Calculated properties

[r²SCAN] Sc₃Hf₄Zr₂ [P-1]: cell volume (18 atoms) = 414.4 Å³, volume per atom = 23.02 Å³
[GGA-PBE] niobium(IV) sulfide [R3m]: volume of the conventional unit cell (hexagonal axes) = 199.4 Å³, number of formula units Z = 3, volume per atom = 22.16 Å³